First-principles data

Q: What does PBEsol, Reuss's bound at 300 K give for Mo$_3$NiPt$_2$ [#51]?
A: The Reuss bulk modulus at 300 K by PBEsol is 281.0 GPa.